Computed values

r2SCAN+rVV10 gives 1L-CH/1L-MoS₂ an Eb of 15.6 meV/Å^2, an interlayer spacing of 2.76 Å and a potential step due to the interface dipole of -0.0994 eV. r2SCAN+rVV10 gives 1L-TeO₂/1L-GaS an Eb of 13.82 meV/Å^2, an interlayer spacing of 3.134 Å and a potential step due to the interface dipole of 0.014 eV. r2SCAN+rVV10 gives 1L-SnS/1L-HgI₂ an Eb of 12.0 meV/Å^2, an interlayer spacing of 3.48 Å and a potential step due to the interface dipole of -0.0467 eV. r2SCAN+rVV10 predicts that In2Se3-oct on Cu2WS4 has an Eb of 11.97 meV/Å^2, an interlayer spacing of 3.277 Å and a potential step due to the interface dipole of 0.056 eV. r2SCAN+rVV10 gives 1L-CF/1L-In2Se3-down an Eb of 11.8 meV/Å^2, an interlayer spacing of 3.08 Å and a potential step due to the interface dipole of -0.0285 eV. r2SCAN+rVV10 gives 1L-HfS₂/1L-MgAl₂Se₄ an Eb of 12.60 meV/Å^2, an interlayer spacing of 3.476 Å and a potential step due to the interface dipole of 0.089 eV. r2SCAN+rVV10 gives HfS2 on PtO2 an Eb of 15.5 meV/Å^2, an interlayer spacing of 3.00 Å and a potential step due to the interface dipole of -0.0458 eV. r2SCAN+rVV10 gives PtSSe on BiTeCl an Eb of 11.08 meV/Å^2 and an interlayer spacing of 3.38 Å. r2SCAN+rVV10 gives 1L-MgAl₂S₄/1L-HfNBr an Eb of 13.02 meV/Å^2, an interlayer spacing of 3.665 Å and a potential step due to the interface dipole of 0.002 eV. r2SCAN+rVV10 gives 1L-PtS₂/1L-MoₓW₁₋ₓSe₂ (x = 0.25) an Eb of 16.25 meV/Å^2, an interlayer spacing of 3.474 Å and a potential step due to the interface dipole of 0.107 eV. r2SCAN+rVV10 predicts that 1L-PtSeTe/1L-WTeSe has an Eb of 15.92 meV/Å^2, an interlayer spacing of 3.708 Å and a potential step due to the interface dipole of -0.053 eV. r2SCAN+rVV10 predicts that 1L-ZrSSe/1L-PtTeSe has an Eb of 14.5 meV/Å^2, an interlayer spacing of 3.37 Å and a potential step due to the interface dipole of 0.0422 eV. r2SCAN+rVV10 predicts that 1L-CF/1L-SbI₃ has an Eb of 10.4 meV/Å^2 and an interlayer spacing of 3.22 Å. r2SCAN+rVV10 gives 1L-GeH/1L-MoₓW₁₋ₓTe₂ (x = 0.75) an Eb of 9.88 meV/Å^2, an interlayer spacing of 2.902 Å and a potential step due to the interface dipole of 0.004 eV. r2SCAN+rVV10 gives 1L-ZrSe₂/1L-WTeS an Eb of 15.64 meV/Å^2, an interlayer spacing of 3.373 Å and a potential step due to the interface dipole of 0.035 eV. r2SCAN+rVV10 predicts that 1L-WSSe/1L-MoTe₂ has an Eb of 17.40 meV/Å^2, an interlayer spacing of 3.747 Å and a potential step due to the interface dipole of -0.015 eV. r2SCAN+rVV10 predicts that CaFI on PdS2 has an Eb of 11.5 meV/Å^2, an interlayer spacing of 3.51 Å and a potential step due to the interface dipole of -0.0787 eV. r2SCAN+rVV10 predicts that GaSe on ZnPS3 has an Eb of 13.00 meV/Å^2, an interlayer spacing of 3.577 Å and a potential step due to the interface dipole of 0.028 eV. r2SCAN+rVV10 gives ZrNBr on In2Se3-oct an Eb of 12.7 meV/Å^2, an interlayer spacing of 3.54 Å and a potential step due to the interface dipole of -0.0811 eV. r2SCAN+rVV10 predicts that 1L-MoₓW₁₋ₓS₂ (x = 0.5)/1L-WTe₂ has an Eb of 17.70 meV/Å^2, an interlayer spacing of 3.64 Å and a potential step due to the interface dipole of 0.103 eV. r2SCAN+rVV10 predicts that MoSeS on HfSeS has an Eb of 15.45 meV/Å^2, an interlayer spacing of 3.355 Å and a potential step due to the interface dipole of 0.015 eV. r2SCAN+rVV10 predicts that 1L-HfS₃/1L-MoO₃ (remark: unreliable, as it has next to no gap) has an Eb of 10.7 meV/Å^2, an interlayer spacing of 2.98 Å and a potential step due to the interface dipole of -0.594 eV. r2SCAN+rVV10 gives 1L-Mg(OH)₂/1L-SiH an Eb of 8.06 meV/Å^2 and a potential step due to the interface dipole of -0.0326 eV.